Cu₂MgSiTe₄ (#121) | PBEsol, with HSE06's band energies | acoustic phonons' share of the electrons' resistance, to the nearest 5%: 5 % | momentum relaxation time of electrons: 67 fs | electron mobility from full matrix elements, along the best axis: 330 cm²/(V s) | size of the Seebeck coefficient with 10¹⁸ electrons per cm³, by that model: 390 μV/K | electrons' density-of-states mass on HSE06's bands: 0.65 mₑ | electron mobility in the basal plane, where the crystal is tetragonal, trigonal or hexagonal: 330 cm²/(V s)